Simulation summary

1. PdRh3Se8 (space group C2/m): r2SCAN+rVV10 mean Bader basin volume (Pd) 15.6 Å³, mean Bader basin volume (Rh) 15.3 Å³, mean Bader basin volume (Se) 21.6 Å³
2. CdFeTi(PO₄)₃ (space group R3c): r2SCAN+U mean Bader basin volume (Cd) 16.2 Å³, mean Bader basin volume (Fe) 7.3 Å³, mean Bader basin volume (Ti) 6.9 Å³, mean Bader basin volume (P) 2.8 Å³, mean Bader basin volume (O) 15.5 Å³
3. Y₃ScIn₂ (space group Cmmm): r²SCAN mean Bader basin volume (Y) 20.1 Å³, mean Bader basin volume (Sc) 21.3 Å³, mean Bader basin volume (In) 40.9 Å³
4. Ta₄Rh₅Zn (space group P4/mmm): r²SCAN mean Bader basin volume (Ta) 13.7 Å³, mean Bader basin volume (Rh) 17.3 Å³, mean Bader basin volume (Zn) 10.9 Å³
5. TaMoGaC (space group P3̄m1): r²SCAN mean Bader basin volume (Ta) 13.7 Å³, mean Bader basin volume (Mo) 13.8 Å³, mean Bader basin volume (Ga) 17.3 Å³, mean Bader basin volume (C) 10.1 Å³
6. BaMg₂AgAu₄ (space group R3̄m): r²SCAN mean Bader basin volume (Ba) 28.3 Å³, mean Bader basin volume (Mg) 6.5 Å³, mean Bader basin volume (Ag) 17.3 Å³, mean Bader basin volume (Au) 30.3 Å³
7. Sn (space group I4₁/amd): r²SCAN mean Bader basin volume (Sn) 28.4 Å³
8. Cs₂AuHCl₆ (space group I4/mmm): r2SCAN+rVV10 mean Bader basin volume (Cs) 37.3 Å³, mean Bader basin volume (Au) 19.0 Å³, mean Bader basin volume (H) 2.5 Å³, mean Bader basin volume (Cl) 29.8 Å³
9. CuTi3V2(PO4)6 (space group P1): r2SCAN+U mean Bader basin volume (Cu) 8.7 Å³, mean Bader basin volume (Ti) 6.8 Å³, mean Bader basin volume (V) 11.6 Å³, mean Bader basin volume (P) 2.8 Å³, mean Bader basin volume (O) 15.1 Å³
10. MgRh₂P (space group Cmcm): r²SCAN mean Bader basin volume (Mg) 5.4 Å³, mean Bader basin volume (Rh) 18.9 Å³, mean Bader basin volume (P) 13.6 Å³
11. MgRh₅Al₄ (space group P4/mmm): r²SCAN mean Bader basin volume (Mg) 5.0 Å³, mean Bader basin volume (Rh) 21.9 Å³, mean Bader basin volume (Al) 5.1 Å³
12. SrZn₂N₂ (space group P3̄m1): r²SCAN mean Bader basin volume (Sr) 16.0 Å³, mean Bader basin volume (Zn) 11.2 Å³, mean Bader basin volume (N) 14.3 Å³
13. Sr₂PdO₄ (space group I4/mmm): r²SCAN mean Bader basin volume (Sr) 16.5 Å³, mean Bader basin volume (Pd) 10.2 Å³, mean Bader basin volume (O) 13.5 Å³
14. Cs₃Ag₂SrBr₉ (space group P3̄m1): r2SCAN+rVV10 mean Bader basin volume (Cs) 39.8 Å³, mean Bader basin volume (Ag) 17.0 Å³, mean Bader basin volume (Sr) 18.2 Å³, mean Bader basin volume (Br) 37.8 Å³
15. TaMnIrGa (space group F4̄3m): r²SCAN mean Bader basin volume (Ta) 12.6 Å³, mean Bader basin volume (Mn) 12.0 Å³, mean Bader basin volume (Ir) 20.2 Å³, mean Bader basin volume (Ga) 11.6 Å³
16. Li₄PtSiO₆ (space group C2): r²SCAN mean Bader basin volume (Li) 2.9 Å³, mean Bader basin volume (Pt) 12.4 Å³, mean Bader basin volume (Si) 2.6 Å³, mean Bader basin volume (O) 12.4 Å³
17. HfNi15Sn4 (space group P4/mmm): r²SCAN mean Bader basin volume (Hf) 11.9 Å³, mean Bader basin volume (Ni) 12.0 Å³, mean Bader basin volume (Sn) 14.8 Å³
18. C8H18N2NiO6 (space group P21): r2SCAN+rVV10 mean Bader basin volume (N) 10.3 Å³, mean Bader basin volume (H) 4.8 Å³, mean Bader basin volume (Ni) 9.2 Å³, mean Bader basin volume (C) 7.1 Å³, mean Bader basin volume (O) 16.2 Å³
19. Cs₃Sm₃ZrS₈ (space group R3̄m): r2SCAN+rVV10 mean Bader basin volume (Cs) 36.2 Å³, mean Bader basin volume (Sm) 17.9 Å³, mean Bader basin volume (Zr) 12.8 Å³, mean Bader basin volume (S) 32.9 Å³
20. ordered Mg₀.₄Cd₀.₆Te₀.₂S₀.₈ (space group I4̄m2): r2SCAN+rVV10 mean Bader basin volume (Mg) 6.5 Å³, mean Bader basin volume (Cd) 21.5 Å³, mean Bader basin volume (Te) 41.0 Å³, mean Bader basin volume (S) 34.5 Å³
21. NaCoHP₂O₇ (space group P1): r2SCAN+U mean Bader basin volume (Na) 8.8 Å³, mean Bader basin volume (Co) 9.4 Å³, mean Bader basin volume (H) 1.1 Å³, mean Bader basin volume (P) 2.8 Å³, mean Bader basin volume (O) 14.9 Å³
22. Y₃MnGa₃Ge₂ (space group P6̄2m): r²SCAN mean Bader basin volume (Y) 16.0 Å³, mean Bader basin volume (Mn) 16.7 Å³, mean Bader basin volume (Ga) 20.3 Å³, mean Bader basin volume (Ge) 26.1 Å³
23. Ti₂NiZn (space group Pmma): r²SCAN mean Bader basin volume (Ti) 11.2 Å³, mean Bader basin volume (Ni) 17.2 Å³, mean Bader basin volume (Zn) 18.1 Å³
24. ordered La₂BiTe₀.₅Se₀.₅ (space group P2/m): r2SCAN+rVV10 mean Bader basin volume (La) 24.8 Å³, mean Bader basin volume (Bi) 45.5 Å³, mean Bader basin volume (Te) 42.6 Å³, mean Bader basin volume (Se) 36.3 Å³
25. K₂Cu₃MgF₁₂ (space group R3̄m): r²SCAN mean Bader basin volume (K) 23.7 Å³, mean Bader basin volume (Cu) 7.3 Å³, mean Bader basin volume (Mg) 4.4 Å³, mean Bader basin volume (F) 14.9 Å³
26. Ag2GaAl2 (space group R-3m): r²SCAN mean Bader basin volume (Ag) 19.2 Å³, mean Bader basin volume (Ga) 20.0 Å³, mean Bader basin volume (Al) 12.4 Å³
27. Y₄GeSeS₂ (space group P2/m): r²SCAN mean Bader basin volume (Y) 15.7 Å³, mean Bader basin volume (Ge) 33.1 Å³, mean Bader basin volume (Se) 31.2 Å³, mean Bader basin volume (S) 28.5 Å³
28. Ca₂Ti₂O₅Se₂ (space group C2/m): r²SCAN mean Bader basin volume (Ca) 11.8 Å³, mean Bader basin volume (Ti) 7.7 Å³, mean Bader basin volume (O) 15.3 Å³, mean Bader basin volume (Se) 29.4 Å³
29. Y₂Pt₄P₃ (space group I4̄m2): r²SCAN mean Bader basin volume (Y) 14.6 Å³, mean Bader basin volume (Pt) 21.2 Å³, mean Bader basin volume (P) 15.1 Å³
30. MgNi2-type ThMg₂: r²SCAN mean Bader basin volume (Th) 41.9 Å³, mean Bader basin volume (Mg) 17.0 Å³
31. ScHfCu₂Al₄ (space group Amm2): r²SCAN mean Bader basin volume (Sc) 11.6 Å³, mean Bader basin volume (Hf) 16.4 Å³, mean Bader basin volume (Cu) 23.5 Å³, mean Bader basin volume (Al) 13.4 Å³
32. C₁₆H₁₅N₃O₄ (space group P1̄): r2SCAN+rVV10 mean Bader basin volume (C) 9.5 Å³, mean Bader basin volume (H) 5.5 Å³, mean Bader basin volume (O) 17.1 Å³, mean Bader basin volume (N) 11.1 Å³